{"formula": "monoclinic Ca3NiAu", "sg": "C2/m", "xc": "r²SCAN", "unscreened intraband plasma energy [eV]": 2.77, "lowest bare plasma energy over all polarisations [eV]": 2.64, "ħω of the lowest plasmon [eV]": 10.42, "−ε1/ε2 at 633 nm": 0.76, "αs (opaque sample) [%]": 37, "visible light transmittance of a 10 nm film [%]": 43}
{"formula": "orthorhombic Zr3Rh2Ir", "sg": "Cmmm", "xc": "r²SCAN", "unscreened intraband plasma energy [eV]": 6.15, "lowest bare plasma energy over all polarisations [eV]": 5.48, "ħω of the lowest plasmon [eV]": 11.49, "−ε1/ε2 at 633 nm": 0.47, "αs (opaque sample) [%]": 38, "visible light transmittance of a 10 nm film [%]": 45}
{"formula": "tetragonal Ba3Ir4Ge16", "sg": "I4/mmm", "xc": "r²SCAN", "unscreened intraband plasma energy [eV]": 2.80, "lowest bare plasma energy over all polarisations [eV]": 2.47, "αs (opaque sample) [%]": 44, "visible light transmittance of a 10 nm film [%]": 24, "average interband ε₂ between 800 and 2500 nm": 37}
{"formula": "Ho", "sg": "Fm-3m", "xc": "r²SCAN", "unscreened intraband plasma energy [eV]": 4.50, "ħω of the lowest plasmon [eV]": 6.72, "−ε1/ε2 at 633 nm": 0.20, "αs (opaque sample) [%]": 41, "visible light transmittance of a 10 nm film [%]": 28, "average interband ε₂ between 800 and 2500 nm": 27}